According to vdW-DF2, Sn2TiSe6 (space group R-3, rhombohedral) (biaxially strained by -1% in the (0001) plane) has an electronic DOS in a window of about ±0.2 eV centered on the Fermi energy of 0.627 states/eV per atom, an elastic strain energy of 1.060 meV per atom and a half-trace of the in-plane stress tensor (compression negative) of -0.672 GPa.

At the DFT-PBE level, Ta2WCN2 (space group P3m1) shows an electronic DOS in a window of about ±0.2 eV centered on the Fermi energy of 0.107 states/eV per atom.

At the DFT-PBEsol level, LiAgGe (space group P63/mmc) shows an electronic DOS in a window of about ±0.2 eV centered on the Fermi energy of 0.295 states/eV per atom, a Voigt–Reuss–Hill shear modulus of 21.71 GPa, a Hill Young's modulus E_H of 58.92 GPa, an unscreened plasma energy averaged over polarisation directions of 6.420 eV, a bare in-plane plasma frequency ω_p,ab of 5.768 eV and an ω_p ∥ c of 7.556 eV.

According to DFT-PBEsol, OsO2 (space group P42/mnm, tetragonal) (remark: doubtful) has an electronic DOS in a window of about ±0.2 eV centered on the Fermi energy of 0.474 states/eV per atom.

At the WC level, rock-salt LuS (+1.5% (001) biaxial strain, out-of-plane dimension fixed) shows an electronic DOS in a window of about ±0.2 eV centered on the Fermi energy of 0.410 states/eV per atom, an average v_F of 9.470 10⁵ m/s, an elastic strain energy of 8.072 meV per atom and a half-trace of the in-plane stress tensor (compression negative) of 4.285 GPa.

At the r2SCAN+rVV10 level, tetragonal CuSrO2 shows an electronic DOS in a window of about ±0.2 eV centered on the Fermi energy of 0.173 states/eV per atom and an average v_F of 6.929 10⁵ m/s.

According to RPBE, CuAg2O2 (space group R-3m, rhombohedral) has an electronic DOS in a window of about ±0.2 eV centered on the Fermi energy of 0.812 states/eV per atom.

According to PBE+D3(BJ), B2 LuAu (space group Pm-3m) (+3% biaxial strain in the (001) plane) has an electronic DOS in a window of about ±0.2 eV centered on the Fermi energy of 0.489 states/eV per atom, an average v_F of 6.958 10⁵ m/s and a half-trace of the in-plane stress tensor (compression negative) of 4.022 GPa.